CsCuCl2 (space group R-3m)
functional: r2SCAN meta-GGA
remark: doubtful: two programs disagree under PBEsol
volume of the conventional unit cell (hexagonal axes, Z = 3): 558.0 Å³

NiGe₂ (nickel digermanide) (space group Cmce)
functional: DFT (PBEsol)
cell volume (Z = 8): 351.8 Å³
volume per atom: 14.66 Å³

PtNiS₄ (space group C2/m)
functional: optB88-vdW
unit cell volume: 208.9 Å³
number of formula units Z: 2

CaTe₃ (space group P4/mmm)
functional: PBE+D3(BJ)
volume of the conventional unit cell (4 atoms): 127.1 Å³

W₂Te (space group P3̄m1)
functional: PET-OMat-S (machine-learned potential)
unit cell volume (9 atoms): 168.0 Å³

Co₆IrPd (space group P6̄m2)
functional: r2SCAN meta-GGA
conventional cell volume: 94.48 Å³
number of atoms in the cell: 8

Sr₂Mg₁₇ (space group P6₃/mmc)
functional: r2SCAN meta-GGA
unit cell volume: 978.5 Å³
number of atoms in the cell: 38
volume per atom: 25.75 Å³

KCdCl2Br (space group P4/mmm)
functional: r2SCAN meta-GGA
unit-cell volume (Z = 1): 148.1 Å³

NiAl3 (space group Cmcm)
functional: r2SCAN meta-GGA
cell volume (16 atoms): 230.8 Å³

MgScAu (space group P6̄2m)
functional: DFT (PBEsol)
volume of the conventional unit cell (9 atoms): 177.5 Å³
volume per atom: 19.72 Å³

Cd₂Zn₂Se₃Te (space group R3m)
functional: DFT-LDA
cell volume (hexagonal axes): 624.7 Å³
number of atoms in the cell: 24
volume per atom: 26.03 Å³

PtRuNi₂Ge₄ (space group Pm)
functional: DFT (PBE)
volume of the unit cell (8 atoms): 120.4 Å³

MnFePdNi₅ (space group Amm2)
functional: r2SCAN+rVV10
volume of the conventional unit cell (16 atoms): 184.6 Å³

Hf₆HgBi₂ (space group P6̄2m)
functional: PET-OMAD-S (machine-learned potential)
cell volume V: 198.2 Å³
number of formula units Z: 1

KMg₄Sb₃ (space group R3̄m)
functional: PET-MAD-S 1.6+D3(BJ) (machine-learned potential)
volume of the conventional unit cell (hexagonal axes): 705.4 Å³
number of formula units Z: 3
volume per atom: 29.39 Å³

TaGeSi (space group I4mm)
functional: DFT (PBEsol)
cell volume (Z = 2): 90.90 Å³

LuAl3O6 (space group R-3)
functional: MACE-MPA-0 (machine-learned potential)
cell volume V (hexagonal axes, 60 atoms): 592.2 Å³

RbGe3TaO9 (space group P-6c2)
functional: r2SCAN+rVV10
volume of the conventional unit cell (28 atoms): 435.7 Å³

Ba₃Ru₂OsO₉ (space group R3̄m)
functional: r2SCAN meta-GGA
unit-cell volume (hexagonal axes, Z = 3): 628.2 Å³
volume per atom: 13.96 Å³

cesium silver bismuth chloride double perovskite
functional: DFT (PBEsol)
unit cell volume (40 atoms): 1216 Å³
volume per atom: 30.40 Å³

Rb5AgO2Te (space group P4/mmm)
functional: DFT (PBEsol)
cell volume V (9 atoms): 298.5 Å³
volume per atom: 33.17 Å³

CdZnSSe (space group P6₃mc)
functional: DFT (PBEsol)
unit-cell volume (8 atoms): 188.5 Å³
volume per atom: 23.57 Å³

Ga₂BiSb (space group I4̄2d)
functional: rev-vdW-DF2
unit-cell volume: 498.4 Å³
number of atoms in the cell: 16
volume per atom: 31.15 Å³

BaSm2CuO5 (space group Pnma)
functional: RPBE
conventional cell volume: 551.9 Å³
number of formula units Z: 4
volume per atom: 15.33 Å³